We ran DFT (r2SCAN) on BaSrCuHgO4 (space group P4mm) and found that its conventional cell volume (8 atoms) is 139.2 Å³.

We ran DFT (r2SCAN) on B6CScTi3 (space group R3m, rhombohedral) and found that its volume of the unit cell (hexagonal axes, 33 atoms) is 303.9 Å³ and its volume per atom is 9.210 Å³.

When Li3Pd7 (space group C2/m, monoclinic) is calculated with PET-OMat-S (machine-learned potential), the cell volume V is 291.2 Å³ and the number of formula units Z is 2.

We ran DFT (PBEsol) on Ge2O6SnTi (space group R3m, rhombohedral) and found that its unit cell volume (hexagonal axes) is 383.8 Å³ and its number of formula units Z is 3.